{"formula": "L12 PdCu3", "xc": "r²SCAN", "electronic DOS at the Fermi energy [per eV per atom]": 0.37}
{"formula": "Ba6PtAg3", "sg": "P2_1/c", "xc": "r²SCAN", "electronic DOS at the Fermi energy [per eV per atom]": 0.66}